Bi$_{2}$Ti$_{8}$Sb (space group C2/m) / r²SCAN / ΔE$_{hull}$: 57 meV per atom / cohesive energy per atom: 4.29 eV atom⁻¹ / density of states at the Fermi level: 0.44 per eV per atom / unrenormalized Sommerfeld coefficient γ$_{0}$: 11.4 mJ/(mol K²) / ρ: 7.40 g/cm^3 / E$_{form}$ (SOC): -0.219 eV atom⁻¹